First-principles data

hafnium niobium nitride Hf4NbN4 [I4/m, no. 87]; DFT (r2SCAN); elastic modulus c16: 9.6 GPa
1T-HfSe2 [P-3m1], -0.8% uniaxial strain along [11-20]; r2SCAN+D3(BJ); average Poisson strain: 0.148 %
Mo2WSSe5 [Cm, no. 8], nanosheet, 1L; HSE06+D3; mean NN distance: 2.469 Å; distance between the outermost atomic planes: 3.378 Å; cell length a: 3.245 Å; unit cell dimension b: 16.86 Å
magnesium zirconium oxide Mg6ZrO8 [Fm-3m, no. 225]; r2SCAN+D3(BJ); min. optical phonon freq. at Γ (imag. as negative): 166.1 cm^-1; average high-frequency dielectric constant: 3.192; long-wavelength index of refraction (isotropic average): 1.787; refractive index difference ne − no: 0.000
α-quartz silicon dioxide [P3221, no. 154]; DFT (r2SCAN); largest longitudinal piezoelectric stress constant: 0.17 C m⁻²; piezoelectric coefficient d33 maximized over crystal orientation: 2.4 pC/N; largest piezoelectric shear constant d: 4.8 pC/N; hydrostatic charge coefficient dh (absolute value): 0.0 pC/N; maximum g33 over all directions: 59.5 mV m/N; maximum thickness-mode electromechanical coupling coefficient k_t²: 0.9 %
PtSeCl [P42/mmc]; DFT (r2SCAN); unscreened Drude plasma energy: 4.81 eV; minimum principal-axis bare plasma energy ħω_p,min: 0.96 eV; energy of the lowest plasmon mode: 6.20 eV; onset of interband transitions: 0.56 eV; αs (opaque sample): 53 %
intermetallic Cu2Ag2Au5 [C2/m, no. 12]; DFT (r2SCAN); optical reflectivity R at 450 nm: 52 %; optical reflectivity R at 550 nm: 66 %; optical reflectivity R at 633 nm: 75 %; optical reflectivity R at 650 nm: 78 %
actinium ruthenium oxide Ac2RuO5 [I4/m, no. 87]; DFT (r2SCAN); first-neighbor distance r(Ru–O): 1.92 Å; first-neighbor distance r(Ac–O): 2.49 Å
Cd2P3I [C2/c, no. 15], positive charge carriers (holes); HSE06 with spin–orbit coupling; Seebeck coefficient at 600 K and a carrier concentration of 1e+18 cm⁻³: 636 μV/K; Seebeck coefficient at 600 K and a carrier concentration of 1e+19 cm⁻³: 439 μV/K; Seebeck coefficient at 600 K and a carrier concentration of 1e+20 cm⁻³: 253 μV/K; Seebeck coefficient at 600 K and a carrier concentration of 1e+21 cm⁻³: 108 μV/K
Sn2Si5C2Ge5 [P1, no. 1], neutral Ge_Sn (next to 4 Ge), 28-atom supercell, elemental reference states; r2SCAN+rVV10; formation enthalpy: -0.60 eV
barium terbium indium selenide Ba2TbInSe5 [Cmc21, no. 36]; r2SCAN+rVV10; mean Bader basin volume V_Bader of Ba: 26.9 Å3; mean Bader basin volume V_Bader of Tb: 17.2 Å3; mean Bader basin volume V_Bader of In: 20.0 Å3; mean Bader basin volume V_Bader of Se: 35.3 Å3
barium aluminum oxide Ba2Al2O5 [Imma, no. 74]; hybrid DFT (HSE06); electronic contribution to the dielectric constant: 3.56; n: 1.89; birefringence Δn: 0.003; R (below Eg): 0.095; electronic part of the polarisability (αel): 13.5 Å³ per formula unit